Calculated properties

K2TlAs (P21/m)
functional: r2SCAN+rVV10
electron m* at 12° relative to the a axis: 0.27 m_e
electron effective mass along the b axis: 0.41 m_e
electron effective mass at 12° from c*: 0.68 m_e